Calculated properties

SrRh2P4O14 in P-1 was studied in DFT (r2SCAN), where its mean on site force constant (Sr) equals 91 N/m, its mean on site force constant (Rh) equals 532 N/m, its mean on site force constant (P) equals 975 N/m and its mean on site force constant (O) equals 373 N/m.